Task: estimate the HSE06 result for rhombohedral TaAg3Se3S in R3m.
Answer: calculated bandgap 2.5 eV

Q: What does r²SCAN give for alpha-HgNa?
A: The plasma frequency ωp is 4.85 eV, the vF,rms is 8.05 ×10⁵ m/s, the interconnect figure of merit ρλ is 18.4 ×10⁻¹⁶ Ω m², the smallest intraband plasma frequency is 3.25 eV, the maximum plasma frequency is 5.60 eV and the product of resistivity and electron mean free path along the most favourable axis is 14.4 ×10⁻¹⁶ Ω m².

Q: What does HSE06 + spin-orbit coupling give for electrons in NaH2AsO4·H2O in P21/m?
A: The S (600 K, doping 1e+18 cm⁻³) is -503 μV/K, the S (600 K, doping 1e+19 cm⁻³) is -307 μV/K and the S (600 K, doping 1e+20 cm⁻³) is -132 μV/K.

Q: What does r2SCAN+rVV10 give for Ag3Si5As6 in I-43m?
A: The magnetic moment per atom is 0.0 Bohr magnetons per atom.

Task: estimate the PBEsol result for CsNa2TaSe3O in Cm (at 3 GPa).
Answer: average volume per atom 25 Å^3/atom

Q: What does r2SCAN+rVV10 give for tetragonal ZnAg2SiTe4 in I-4?
A: The formation energy from the elements is -0.2 eV/atom.

Task: estimate the HSE03 result for orthorhombic MoW5Nb in Fmm2 (-2% biaxial strain in the (010) plane).
Answer: calculated bandgap 0.0 eV

Task: estimate the r2SCAN+rVV10 result for triclinic C11H16N2O2SiW in P-1.
Answer: main component Vzz of the EFG tensor at W 9.22 ×10²¹ V/m², electric field gradient asymmetry η at the tungsten nucleus 0.61, main component Vzz of the EFG tensor at Si 2.33 ×10²¹ V/m² and electric field gradient asymmetry η at the silicon nucleus 0.26

Q: What does r²SCAN give for monoclinic Al7Pd4Mg3 in C2/m?
A: The average Bader volume of Mg is 6.5 Å³, the average Bader volume of Pd is 33.9 Å³ and the average Bader volume of Al is 11.8 Å³.

Q: What does PBEsol+DMFT give for trigonal Al4Fe3Mn2 in P-3m1 (at 12 GPa)?
A: The largest persistent d-electron local moment in the paramagnet is 1.554 μB, the largest instantaneous d-shell magnetic moment is 2.330 μB and the ratio of the quasiparticle effective mass to the band mass is 2.731.

Q: What does r2SCAN with HSE06 band edges give for the H vacancy in monoclinic KZrHP2O8 in P2/c?
A: The (0/+) CTL above the VBM is 1.07 eV, the donor ionization energy (0/+) is 5.11 eV, the acceptor ionization energy (-/0) is 1.62 eV and the (-/0) CTL below the CBM is 4.56 eV.

Task: estimate the r²SCAN result for rhombohedral LiK2As in R3m (remark: doubtful: two programs disagree under PBEsol).
Answer: directional harmonic mean hole mass ⟨1/mh*⟩⁻¹ 0.497 m_e